Q: What does HSE06 give for Mo2PdO7 [#1]?
A: The average volume per atom is 23.1 Å³ per atom.